Calculated properties

At the r2SCAN+rVV10 level, Y₆WTe₂ (P6̄2m) shows a bare conduction-electron plasma energy Ep of 2.05 eV, a lowest of the three principal unscreened plasma energies of 1.91 eV, a lowest bulk plasmon energy of 14.63 eV, a plasmonic quality factor −ε1/ε2 at 633 nm of 0.25, a solar absorptance αs (opaque) of 47 % and a visible transmittance T_vis at a film thickness of 10 nm of 30 %.

At the r²SCAN level, CaCo₂Si₂ (I4/mmm) (+3% uniaxial strain along [110]) shows an average transverse strain of -0.638 %.

At the r²SCAN level, samarium oxide (Sm₂O₃) (C2/m) shows a b-axis hole mass mh,b of 3.1 m_e, a hole effective mass mh* at 17° from the (100) normal of 4.1 m_e and a mh* (17° from c) of 12 m_e.

At the r²SCAN level, NiSbAs (Pmn21) shows a magnetic moment of 0.00 μ_B/atom.